DFT results

[GGA-PBEsol] HfZrTi2S8 (space group P422): unit cell volume (12 atoms) = 227.3 Å³
[LDA] HfZr2NbN4 (space group Pmm2): cell volume V (8 atoms) = 88.86 Å³
[PBE+U] CsTiV2O7 (space group P2/c): volume of the unit cell = 314.8 Å³, number of formula units Z = 2, volume per atom = 14.31 Å³
[r²SCAN] WMoAl2 (space group P4mm): conventional cell volume = 61.12 Å³, number of formula units Z = 1
[PET-OMat-S (machine-learned potential)] MgZn2Ge3As6 (space group C2): unit cell volume = 582.0 Å³, number of atoms in the cell = 24
[GGA-PBEsol] ScHfIr4BeAl (space group P4/mmm): unit cell volume = 116.1 Å³, number of atoms in the cell = 8
[HSE] Ca2PI (space group R-3m): volume of the conventional unit cell (hexagonal axes, Z = 3) = 358.2 Å³, volume per atom = 29.85 Å³
[MACE-MPA-0 (machine-learned potential)] ZrW4C5 (space group P-6m2): unit cell volume (Z = 1) = 107.7 Å³
[PET-OMat-S (machine-learned potential)] Mg5Zn (space group P-62m): unit cell volume = 126.1 Å³, number of atoms in the cell = 6
[rigid-ion Morse (force field)] MgSiO3 (space group R3c): unit cell volume (hexagonal axes) = 266.9 Å³, number of atoms in the cell = 30, volume per atom = 8.896 Å³
[GGA-PBEsol] SrCd4Al (space group Cmmm): cell volume V = 280.1 Å³, number of formula units Z = 2, volume per atom = 23.34 Å³
[LDA] Na4I3F (space group Pm-3m): unit cell volume = 220.6 Å³, number of atoms in the cell = 8
[r2SCAN+rVV10] Cu3Te4Cl4 (space group Cmce): unit cell volume = 1144 Å³, number of formula units Z = 4
[r²SCAN] Ta4Ti3 (space group P6/mmm): unit-cell volume (7 atoms) = 123.8 Å³
[SevenNet-l3i5 (machine-learned potential)] SrPbS2O6 (space group Pm): volume of the unit cell (Z = 1) = 152.3 Å³
[GGA-PBE] ZrWS8 (space group P422): unit cell volume (10 atoms) = 193.4 Å³, volume per atom = 19.34 Å³
[LDA] Hg2GeO4 (space group Fddd): unit cell volume (Z = 8) = 772.4 Å³
[PET-OMat-S (machine-learned potential)] TaNbMoC3 (space group Imm2): unit cell volume = 132.7 Å³, number of atoms in the cell = 12
[PET-OMat-S (machine-learned potential)] CdPd2Ag (space group Fm-3m): volume of the conventional unit cell (Z = 4) = 272.6 Å³, volume per atom = 17.04 Å³
[GGA-PBEsol] HfSn2GeO8 (space group Cmm2): cell volume = 277.0 Å³, number of formula units Z = 2
[SCAN] Ru2GaP (space group P4/mmm): unit cell volume (4 atoms) = 50.93 Å³
[LDA] Mo4S7Se (space group Pm): unit-cell volume (12 atoms) = 206.3 Å³, volume per atom = 17.19 Å³
[r2SCAN+U] Mg14NiMnO16 (space group P4/mmm): volume of the conventional unit cell (32 atoms) = 301.1 Å³, volume per atom = 9.410 Å³
[r²SCAN] Ti2CrN (space group R-3m): volume of the unit cell (hexagonal axes, Z = 3) = 152.9 Å³
[PET-OMat-S (machine-learned potential)] AgCNS (space group Pnnm): cell volume V (Z = 4) = 348.8 Å³
[r²SCAN] Li2AcRh3 (space group P6/mmm): volume of the conventional unit cell = 102.1 Å³, number of atoms in the cell = 6
[r2SCAN+rVV10] NaAcBi2Te (space group P4/nmm): cell volume V = 320.3 Å³, number of formula units Z = 2
[GGA-PBEsol] TiAlGe (space group P-62m): unit cell volume (Z = 3) = 139.8 Å³
[r2SCAN+rVV10] Pb5O4I2 (space group C2/m): unit cell volume (22 atoms) = 545.4 Å³
[r²SCAN] AgRb2GaF6 (space group P-3m1): volume of the conventional unit cell = 187.9 Å³, number of atoms in the cell = 10
[GGA-PBEsol] Sc3Cu4Si2 (space group P-62m): unit cell volume (9 atoms) = 135.5 Å³
[LDA] Fe2PtPd (space group Pmmm): volume of the conventional unit cell = 51.64 Å³, number of formula units Z = 1